DFT results

At the r2SCAN level, Co3Se2S (space group Pmmn, no. 59) shows a formation energy of -0.3 eV per atom.
At the r2SCAN level, MnLiNaSe2 (space group P3m1, no. 156) shows a formation energy of -1.2 eV per atom.